Calculated properties

## Co$_{3}$Ti$_{2}$Si (P6$_{3}$/mmc)
r²SCAN results
stiffness coefficient c$_{11}$: 406 GPa
stiffness coefficient c$_{12}$: 117 GPa
stiffness coefficient c$_{13}$: 127 GPa
stiffness coefficient c$_{33}$: 378 GPa
stiffness coefficient c$_{44}$: 59.0 GPa

## Ba3Pb2(BO3)3Cl (C2221)
r²SCAN results
remark: signs depend on the cell's orientation
piezo coefficient d14: 5.6 pC/N
piezo coefficient d25: 4.3 pC/N
piezo coefficient d36: -5.1 pC/N

## SmRh3Si2 (P6/mmm, hexagonal)
r²SCAN results
remark: has imaginary modes
lowest phonon frequency ω$_{min}$ (imaginary shown as negative): -127 cm-1
highest lattice vibrational frequency: 478 cm-1

## TiSnP$_{2}$O$_{8}$ (P2$_{1}$/m)
r²SCAN results
electric field gradient (EFG) V$_{zz}$ at titanium nuclei: 7.26 ×10²¹ V/m²
Ti quadrupolar asymmetry parameter η$_{Q}$: 0.63
Ti quadrupolar coupling constant C$_{Q}$ (absolute value): 43.4 MHz
position of the highest-frequency peak in the titanium NQR spectrum: 8.90 MHz
electric field gradient (EFG) V$_{zz}$ at tin nuclei: -22.4 ×10²¹ V/m²
Sn quadrupolar asymmetry parameter η$_{Q}$: 0.19

## Li$_{2}$KRbTe$_{2}$ (P4mm)
PBEsol results
K$_{0}$: 20 GPa

## La$_{4}$Te$_{3}$S$_{4}$ (C2/m), p-type conduction
r2SCAN+SOC results
largest ratio of power factor to scattering time at 300 K: 12 ×10¹⁰ W/(m K² s)
largest ratio of power factor to scattering time at 600 K: 12 ×10¹⁰ W/(m K² s)
largest ratio of power factor to scattering time at 900 K: 11 ×10¹⁰ W/(m K² s)

## chlorargyrite (silver(I) chloride), geometry: r2SCAN
LC-ωPBE results
calculated band-gap energy: 7.59 eV
experiment: band gap 3.2 eV (indirect)

## Ti$_{6}$C$_{2}$O (P4$_{2}$/mnm)
r²SCAN results
N(E$_{F}$): 0.50 per eV per atom

## Ga3AlO6 (P-1), interstitial O
r2SCAN with HSE06 band edges results
remark: further charges may be stable
no. of unpaired e⁻ (charge +1): 1
no. of unpaired e⁻ (charge 0): 0.00
no. of unpaired e⁻ (charge -2): 0.00

## V2AuAl (I4/mmm)
r²SCAN results
remark: The state that began with all its spins parallel has lost its moments, and lies 153 meV per spin above this order in r2SCAN, which is far less than parallel spins do in the model. So its spins don't follow the model, and none of these values can be relied on
AFM–PM transition temperature T$_{N}$: 892 K
T$_{ord}$ (mean field): 1430 K
Curie–Weiss θ: -1720 K
spin wave (SW) bandwidth W$_{SW}$: 488 meV
max. magnon speed: 140 km s⁻¹

## LiCaPO$_{4}$ (lithium calcium orthophosphate) (P31c), (10$\bar{1}$1) facet
r²SCAN results
specific surface energy: 0.86 J/m^2

## FrNaCdSe2 (I-4m2)
r2SCAN+rVV10 results
conduction-band density-of-states effective mass: 0.19 m₀
effective density of states at the conduction band edge at 300 K: 2.1e+18 cm^-3
energy of the next conduction band above the lowest one: 1.95 eV
effective mass of holes: 1.2 m₀
hole density-of-states effective mass: 1.4 m₀
VB effective density of states at 300 K: 4.3e+19 cm^-3

## WScF$_{6}$ (R$\bar{3}$)
r2SCAN+U results
conduction-band density-of-states effective mass: 25 m₀
effective density of states at the conduction band edge at 300 K: 3e+21 cm^-3
energy offset of the next same-spin conduction band: 0.00 eV
hole density-of-states effective mass: 34 m₀
VB effective density of states at 300 K: 5.1e+21 cm^-3
VB1–VB2 splitting in the spin channel of the VBM: 0.05 eV

## ZnAlON (Pca21)
r²SCAN results
remark: signs depend on the cell's orientation
piezoelectric matrix element e$_{15}$ (stress-charge form): -0.39 C/m²
piezoelectric matrix element e$_{24}$ (stress-charge form): -0.39 C/m²
piezoelectric matrix element e$_{31}$ (stress-charge form): -0.66 C/m²
piezoelectric matrix element e$_{32}$ (stress-charge form): -0.72 C/m²
piezoelectric matrix element e$_{33}$ (stress-charge form): 1.06 C/m²

## WS$_{2}$ (tungsten disulphide) (P$\bar{6}$m2), p-type conduction
r2SCAN+SOC results
remark: The undoped crystal's own electrons and holes change the coefficient by 10 μV/K or more up to 10¹⁸ per cm³ at 900 K, and the second set's often at heavier doping and lower temperature too. Those values hang on the gap, and on giving electrons and holes the same relaxation time. r2SCAN usually makes a gap too narrow. HSE06 gives these bands a gap of 1.59 eV
S at carrier concentration 1e+18 cm⁻³ and T = 300 K: 448 μV/K
S at carrier concentration 1e+19 cm⁻³ and T = 300 K: 253 μV/K
S at carrier concentration 1e+20 cm⁻³ and T = 300 K: 84 μV/K
S at carrier concentration 1e+21 cm⁻³ and T = 300 K: 38 μV/K

## a-Ge$_{36}$Se$_{25}$As$_{20}$Te$_{19}$
r2SCAN+rVV10 results
remark: a learned potential made the glass; this method failed its lab check; its conductivities tend to be low
κ$_{AF}$(300 K): 0.158 W/(m K)
thermal diffusivity α at 300 K: 0.116 mm²/s